Calculated properties

monoclinic Ca$_2$TaN$_3$ (C2/m, monoclinic)
functional: PBE
volumetric mass density: 6.44 g/cc
energy relative to competing phases: 45 meV per atom
cohesive energy: 5.85 eV per atom

AuCl (Cmcm)
functional: r2SCAN+D4
volumetric mass density: 7.95 g/cc
energy relative to competing phases: 64 meV per atom
measured: AuCl (I41/amd): density = 7.8 g/cm³ (293 K, pycnometry)

orthorhombic NbWSi$_4$ (Cmmm, orthorhombic)
functional: PBEsol
computed band gap: 0.00 eV

tetragonal Mg$_4$PbGe (P4/mmm, tetragonal)
functional: PBEsol
isotropic shear modulus μ (Hill approximation): 31.68 GPa
polycrystalline Young's modulus (Hill): 77.16 GPa
highest Γ-point phonon frequency of the simulation cell: 306.0 cm^-1
formation energy referenced to the Fm$\bar{3}$m phases of Mg$_2$Pb and Mg$_2$Ge: 20.7 meV per atom
isotropic Poisson ratio (VRH): 0.218
longitudinal wave speed c$_L$ in a polycrystal: 4.483 km/s

CsCoFeO4 (R3)
functional: HSE06
net magnetization: 0.00 μB per atom

trigonal InAl$_2$PAs$_2$ (P3m1, trigonal)
functional: PET-OMat-S (machine-learned potential)
Tr(κ$_L$)/3 at room temperature: 16.42 W/(m K)
lattice thermal conductivity κ$_⊥$ (normal to c) at room temperature: 19.49 W/(m K)
c-axis lattice thermal conductivity at room temperature: 10.28 W/(m K)
directionally averaged lattice thermal conductivity at room temperature without isotope scattering: 16.43 W/(m K)

orthorhombic Mg$_3$SbAs (Pnma, orthorhombic)
functional: r2SCAN+rVV10
volume per atom: 24.4 Å^3/atom

rhombohedral GaGeTe$_2$ (R3m, rhombohedral)
functional: HSE06
computed band gap: 0.20 eV